Computed values

r2SCAN+rVV10 with HSE06 band edges run on Sn8Ba13Si6As22 (space group I-42m), substitutional Sm impurity at the Sn site, in the growth that favours it most finished: formation energy for EF in the middle of the band gap = 1.62 eV
r2SCAN+rVV10 with HSE06 band edges run on Sb2TeSe2 (space group R3m), Sn on Sb's site, site 3a at 0 0 0.21, in the growth that favours it most finished: formation energy for EF in the middle of the band gap = -0.03 eV
r2SCAN with HSE06 band edges run on ZnAl2S4 (space group Fd-3m), Si on Al's site, in the growth that favours it most finished: formation energy for EF in the middle of the band gap = 0.65 eV
r2SCAN+rVV10 with HSE06 band edges run on KDyS2 (space group R-3m), K vacancy, in the growth that favours it most finished: formation energy for EF in the middle of the band gap = 0.16 eV
r2SCAN+rVV10 with HSE06 band edges run on In3AsSe3 (space group Cm), vacancy on the As sublattice, in the growth that favours it most (remark: further charges may be stable) finished: formation energy for EF in the middle of the band gap = 1.80 eV
r2SCAN with HSE06 band edges run on AlLu3O6 (space group Cmc2_1), interstitial Al, in the growth that favours it most finished: formation energy for EF in the middle of the band gap = 2.46 eV
r2SCAN+rVV10 with HSE06 band edges run on SnBa3TeS4 (space group Cmcm), antisite S on the Te sublattice, in the growth that favours it most finished: formation energy for EF in the middle of the band gap = 0.31 eV
r2SCAN with HSE06 band edges run on orthorhombic perovskite CoYO3, vacancy on the Y sublattice, in equilibrium with the phases into which the crystal would decompose (remark: further charges may be stable) finished: formation energy for EF in the middle of the band gap = 3.57 eV
r2SCAN+rVV10 with HSE06 band edges run on AuAlTe2 (space group Ibam), Al vacancy, in the growth that favours it most finished: formation energy for EF in the middle of the band gap = 1.82 eV
r2SCAN with HSE06 band edges run on ZnAgPO4 (space group P2_1/c), substitutional Al impurity at the Zn site, in the growth that favours it most (remark: further charges may be stable) finished: formation energy for EF in the middle of the band gap = 0.80 eV
r2SCAN+rVV10 with HSE06 band edges run on ThNI (space group P4/nmm), substitutional Nb impurity at the Th site, in the growth that favours it most finished: formation energy for EF in the middle of the band gap = 1.77 eV
r2SCAN+rVV10 with HSE06 band edges run on Al2SrSe4 (space group Cccm), substitutional Br impurity at the Se site, site 8l at 0.24 0.92 0, in the growth that favours it most (remark: further charges may be stable) finished: formation energy for EF in the middle of the band gap = 0.89 eV